First-principles data

Ge3 O16 Si1 Zn8 (P-4m2) | DFT (r2SCAN) | magnetic moment 0.00 μB/formula unit
Au3 V1 (Pm-3m) | DFT-LDA (remark: other calculations of this phase find no net moment) | magnetic moment 3.30 μB/formula unit
Al2 Ba3 Sb4 (Fdd2) | DFT (r2SCAN) | magnetic moment 0.00 μB/formula unit
Pd13 Zn2 (P-1) | DFT (r2SCAN) | magnetic moment 2.42 μB/formula unit